{"formula": "TlZnI3", "sg": "C2/m", "xc": "r2SCAN+rVV10", "mean distance from the Tl site to its 3 nearest neighbours [Å]": 3.470}